Compound & Space group & Functional & Energy of formation [eV per atom] \\
\hline
HfP & R3m, rhombohedral & r²SCAN & -1.38 \\